Simulation summary

DFT-PBE predicts that RhIrB<sub>2</sub> (space group P-6m2, #187) has a volume of the conventional unit cell of 41.72 Å³ and a number of atoms in the cell of 4.